Calculated properties

According to DFT-r2SCAN, AuYO3 (P2_1/m) has a √⟨u²⟩ per Cartesian component for Y at 0 K of 0.035 angstrom, a √⟨u²⟩ per Cartesian component for Au at 0 K of 0.028 angstrom and a √⟨u²⟩ per Cartesian component for O at 0 K of 0.053 angstrom.

At the DFT-r2SCAN level, ScY2N3 (P-3m1) shows a √⟨u²⟩ per Cartesian component for Y at 0 K of 0.033 angstrom, a √⟨u²⟩ per Cartesian component for Sc at 0 K of 0.043 angstrom and a √⟨u²⟩ per Cartesian component for N at 0 K of 0.055 angstrom.

At the DFT-r2SCAN level, CuZn2P2O8 (P-1) shows a √⟨u²⟩ per Cartesian component for Cu at 0 K of 0.042 angstrom, a √⟨u²⟩ per Cartesian component for Zn at 0 K of 0.043 angstrom, a √⟨u²⟩ per Cartesian component for P at 0 K of 0.039 angstrom and a √⟨u²⟩ per Cartesian component for O at 0 K of 0.056 angstrom.

At the r²SCAN+rVV10 level, C8H20Cu3N2O14P4 (P-1) shows a √⟨u²⟩ per Cartesian component for N at 0 K of 0.065 angstrom, a √⟨u²⟩ per Cartesian component for H at 0 K of 0.140 angstrom, a √⟨u²⟩ per Cartesian component for Cu at 0 K of 0.044 angstrom, a √⟨u²⟩ per Cartesian component for C at 0 K of 0.068 angstrom, a √⟨u²⟩ per Cartesian component for P at 0 K of 0.044 angstrom and a √⟨u²⟩ per Cartesian component for O at 0 K of 0.062 angstrom.

According to r²SCAN+U, MnNiMg14O16 (Pmmm) has a √⟨u²⟩ per Cartesian component for Mg at 0 K of 0.047 angstrom, a √⟨u²⟩ per Cartesian component for Ni at 0 K of 0.037 angstrom, a √⟨u²⟩ per Cartesian component for Mn at 0 K of 0.039 angstrom and a √⟨u²⟩ per Cartesian component for O at 0 K of 0.051 angstrom.

According to r²SCAN+rVV10, InS (R-3m) has a √⟨u²⟩ per Cartesian component for In at 0 K of 0.043 angstrom and a √⟨u²⟩ per Cartesian component for S at 0 K of 0.054 angstrom.

According to DFT-r2SCAN, orthorhombic TiSm2O5 has a √⟨u²⟩ per Cartesian component for Sm at 0 K of 0.031 angstrom, a √⟨u²⟩ per Cartesian component for Ti at 0 K of 0.037 angstrom and a √⟨u²⟩ per Cartesian component for O at 0 K of 0.056 angstrom.

At the DFT-r2SCAN level, half-Heusler RuNbSb shows a √⟨u²⟩ per Cartesian component for Nb at 0 K of 0.033 angstrom, a √⟨u²⟩ per Cartesian component for Ru at 0 K of 0.032 angstrom and a √⟨u²⟩ per Cartesian component for Sb at 0 K of 0.032 angstrom.

According to DFT-r2SCAN, Zr2MgO5 (Cmcm) has a √⟨u²⟩ per Cartesian component for Mg at 0 K of 0.052 angstrom, a √⟨u²⟩ per Cartesian component for Zr at 0 K of 0.033 angstrom and a √⟨u²⟩ per Cartesian component for O at 0 K of 0.057 angstrom.

According to DFT-r2SCAN, RhCuRb2Cl6 (Fm-3m) has a √⟨u²⟩ per Cartesian component for Rb at 0 K of 0.054 angstrom, a √⟨u²⟩ per Cartesian component for Cu at 0 K of 0.057 angstrom, a √⟨u²⟩ per Cartesian component for Rh at 0 K of 0.037 angstrom and a √⟨u²⟩ per Cartesian component for Cl at 0 K of 0.063 angstrom.

At the r²SCAN+rVV10 level, C4H6O6Zn (P2_1/c) shows a √⟨u²⟩ per Cartesian component for Zn at 0 K of 0.048 angstrom, a √⟨u²⟩ per Cartesian component for H at 0 K of 0.131 angstrom, a √⟨u²⟩ per Cartesian component for C at 0 K of 0.060 angstrom and a √⟨u²⟩ per Cartesian component for O at 0 K of 0.066 angstrom.

At the DFT-r2SCAN level, KMoO2(AsO4) (Pnma) shows a √⟨u²⟩ per Cartesian component for K at 0 K of 0.066 angstrom, a √⟨u²⟩ per Cartesian component for Mo at 0 K of 0.035 angstrom, a √⟨u²⟩ per Cartesian component for As at 0 K of 0.035 angstrom and a √⟨u²⟩ per Cartesian component for O at 0 K of 0.061 angstrom.

According to DFT-r2SCAN, MgS (R3m) has a √⟨u²⟩ per Cartesian component for Mg at 0 K of 0.060 angstrom and a √⟨u²⟩ per Cartesian component for S at 0 K of 0.054 angstrom.

According to DFT-r2SCAN, MnY6Si2S14 (P3) has a √⟨u²⟩ per Cartesian component for Y at 0 K of 0.041 angstrom, a √⟨u²⟩ per Cartesian component for Mn at 0 K of 0.049 angstrom, a √⟨u²⟩ per Cartesian component for Si at 0 K of 0.047 angstrom and a √⟨u²⟩ per Cartesian component for S at 0 K of 0.051 angstrom.

According to DFT-r2SCAN, HfLa2O5 (C2/c) has a √⟨u²⟩ per Cartesian component for La at 0 K of 0.033 angstrom, a √⟨u²⟩ per Cartesian component for Hf at 0 K of 0.028 angstrom and a √⟨u²⟩ per Cartesian component for O at 0 K of 0.059 angstrom.

According to DFT-r2SCAN, FeI3O9 (P6_3) has a √⟨u²⟩ per Cartesian component for Fe at 0 K of 0.043 angstrom, a √⟨u²⟩ per Cartesian component for I at 0 K of 0.038 angstrom and a √⟨u²⟩ per Cartesian component for O at 0 K of 0.065 angstrom.